{"compound": "NbTaLi2O6", "space_group": "R3", "system": "lithium on the niobium site (LiNb)", "method": "r²SCAN with HSE06 band edges", "trap level E_t − E_v (+1/0) [eV]": 1.69, "trap depth E_c − E_t (+1/0) [eV]": 3.41, "trap level E_t − E_v (0/-4) [eV]": 1.97, "trap depth E_c − E_t (0/-4) [eV]": 3.13}
{"compound": "CuPt-ordered Ga2PAs(11-20) surface", "space_group": "R3m", "system": "7.8 Å slab", "method": "HSEsol", "CBM depth below vacuum [eV]": 3.9}
{"compound": "FeMn", "space_group": "Pmma", "method": "r²SCAN", "Mn 3d projected DOS at the Fermi level (states/eV per Mn atom)": 0.37, "Fe 3d projected DOS at the Fermi level (states/eV per Fe atom)": 0.50}
{"compound": "ScAlO3 (scandium aluminate)", "space_group": "R3m", "method": "HSE", "largest principal value of the lattice thermal conductivity tensor at room temperature (HSE06, phonon BTE) [W/m-K]": 23.00}
{"compound": "K2HAsO4·6H2O", "space_group": "Cc", "method": "r²SCAN", "static dielectric constant κ": 5}
{"compound": "Hf3O3N2", "space_group": "Cm", "system": "at 300 K", "method": "r²SCAN", "median free path of the heat carriers [nm]": 120, "median group velocity v_g of the heat carriers [km s⁻¹]": 2.8, "τ_median of heat-conducting phonons [ps]": 34}
{"compound": "GaCuPt2", "space_group": "I4/mmm", "method": "r²SCAN", "ρ_calc [g/cm^3]": 15.61, "energy relative to competing phases [meV per atom]": -29, "cohesive energy of the solid [eV atom⁻¹]": 5.03, "D(E_F) [per eV per atom]": 0.24}
{"compound": "WTiO4", "space_group": "P2/m", "method": "r²SCAN+U shifted to the HSE06 gap", "calculated optical absorption onset relative to E_g [eV]": 0.53, "direct absorption edge (α = 10 μm⁻¹) [eV]": 1.32, "absorption coefficient at 589 nm from direct transitions [per μm]": 15, "maximum theoretical PV efficiency for a 0.5-micrometer-thick absorber (direct absorption only) [%]": 13.9}
{"compound": "InMnYTe3", "space_group": "Pnma", "method": "r²SCAN+rVV10", "energy above the ground-state hull [meV per atom]": 31, "cohesive energy of the solid [eV atom⁻¹]": 3.93, "ρ_calc [g/cm^3]": 5.65, "formation enthalpy with spin-orbit coupling [eV atom⁻¹]": -0.924}
{"compound": "Tl2TeO2F4", "space_group": "C2/m", "method": "r²SCAN+rVV10", "energy above the ground-state hull [meV per atom]": 29, "cohesive energy of the solid [eV atom⁻¹]": 3.58, "ρ_calc [g/cm^3]": 7.30, "formation enthalpy with spin-orbit coupling [eV atom⁻¹]": -1.703}
{"compound": "VAsO2Cl", "space_group": "P2_1/m", "method": "r²SCAN+U", "V-site V_zz [×10²¹ V/m²]": -1.66, "V quadrupolar asymmetry parameter η_Q": 0.95, "magnitude of the V quadrupole coupling constant [MHz]": 2.08, "frequency of the uppermost V NQR line [MHz]": 0.403, "As-site V_zz [×10²¹ V/m²]": -24.4, "As quadrupolar asymmetry parameter η_Q": 0.41}
{"compound": "Cd3Zn3SSe5", "space_group": "P3m1", "method": "GGA-PBEsol", "hole effective mass m_h* harmonically averaged over directions [m_0]": 0.247}